Calculated properties

## pentamagnesium digallide(021) surface [No. 72], top layer Mg, then Mg and MgGa2
DFT (r2SCAN) results
specific surface energy: 0.83 J/m^2

## SrPdGa3(110) surface [No. 63], top layer Ga, then 2 Ga
DFT (r2SCAN) results
specific surface energy: 0.94 J/m^2

## MnCu3 [Pm-3m], (100) surface
DFT (r2SCAN) results
specific surface energy: 1.57 J/m^2

## ErMgAu(10-10) surface [No. 189]
DFT (r2SCAN) results
specific surface energy: 1.20 J/m^2

## PtAg3(110) surface [No. 221]
DFT (r2SCAN) results
specific surface energy: 1.26 J/m^2

## Ir2PtNiAl4 [P4mm], (110) surface, 10.4 Å film
hybrid DFT (HSE06) results
remark: doubtful: it includes the strain energy of another functional's geometry
specific surface energy: 1.88 J/m^2

## TiRu2O6(110) surface [No. 136]
DFT (r2SCAN) results
specific surface energy: 1.08 J/m^2

## Cu3Ti2TaO8(110) surface [No. 10]
DFT (r2SCAN) results
specific surface energy: 0.67 J/m^2